First-principles data

Cr2Ga2S5 (space group P63/mmc); r2SCAN+rVV10 (remark: another spin order may be lower); magnetic moment per formula unit: 7.91 μB
Sc3C2Cl (space group P63/mmc); r2SCAN+rVV10; total spin moment: 0.00 μB per formula unit
CsBi5Fe6O17 (space group C2); r2SCAN+rVV10; magnetic moment per formula unit: 0.00 μB
UCo2Sn (space group Fm-3m); r2SCAN; net moment: 0.45 μB/formula unit
Mn2Co4SiGe (space group P4/mmm); MVS; total magnetic moment: 10.26 μB per formula unit
MgZnTaN3 (space group Cc); HSE06; total magnetic moment: 0.00 μB per formula unit
Fe6NO (space group R-3); r2SCAN+rVV10 (remark: another spin order may be lower); magnetic moment: 17.50 μB/formula unit
La4FeSb2S10 (space group Pbcm); r2SCAN (remark: in its own antiferromagnetic order); magnetic moment: 0.00 μB per formula unit
Zn3As2 (space group Pnn2); r2SCANh; total magnetic moment per formula unit: 0.00 μB
K2Ag2IrO4 (space group C2/m); r2SCAN; net moment per formula unit: 0.00 μB
NiCo6Pt (space group P-6m2); PBEsol+SOC; net magnetic moment: 10.81 μB per formula unit
LaPaAl8C8 (space group P-1); r2SCAN; net magnetic moment: 0.00 μB/formula unit